{"formula": "InAgNCl", "sg": "R3m", "xc": "PBE+D3(BJ)", "volume of the conventional unit cell (hexagonal axes, 12 atoms) [Å³]": 208.3}
{"formula": "EuTiO3", "sg": "I4/mcm", "xc": "MACE-MPA-0 (machine-learned potential)", "volume of the conventional unit cell [Å³]": 243.7, "number of atoms in the cell": 20, "volume per atom [Å³]": 12.18}